Within r2SCAN+rVV10, HgBe2Se3 (C2221) is found to have a volume of the conventional unit cell of 491.5 Å³, a number of formula units Z of 4 and a volume per atom of 20.48 Å³.

Within PET-OMAD-S (machine-learned potential), LiPtAl2 (Fm-3m) is found to have a volume of the conventional unit cell (16 atoms) of 220.0 Å³.

BaCaCd (P21/m) was studied in PBEsol, where its volume of the conventional unit cell equals 238.3 Å³ and its number of atoms in the cell equals 6.

Within r2SCAN, RbBa4O4 (I4/m) is found to have a volume of the conventional unit cell (18 atoms) of 450.4 Å³.

Na2FeBr4 (Cmmm) was studied in PBEsol, where its volume of the conventional unit cell (14 atoms) equals 387.2 Å³.

Within r2SCAN, NaTlO2 (R3m) is found to have a volume of the conventional unit cell (hexagonal axes, Z = 3) of 166.0 Å³.

GdFe2H6 (F-43m) was studied in HSE06, where its volume of the conventional unit cell (Z = 4) equals 292.3 Å³ and its volume per atom equals 8.120 Å³.

BeSiBiSb (Cc) was studied in AM05, where its volume of the conventional unit cell (16 atoms) equals 411.2 Å³ and its volume per atom equals 25.70 Å³.

Within MACE-MPA-0+D3(BJ) (machine-learned potential), Sr2AlNbO6 (I4/m) is found to have a volume of the conventional unit cell (Z = 2) of 239.1 Å³.

Pb3V2O8 (lead(II) orthovanadate) (P-1) was studied in r2SCAN, where its volume of the conventional unit cell equals 801.3 Å³ and its number of atoms in the cell equals 52.

Within r2SCAN+rVV10, La2PdSb2 (P-4m2) is found to have a volume of the conventional unit cell (Z = 1) of 148.9 Å³.

Within PBEsol, Ca3SiO5 (C3S) (P-43m) is found to have a volume of the conventional unit cell (9 atoms) of 120.9 Å³.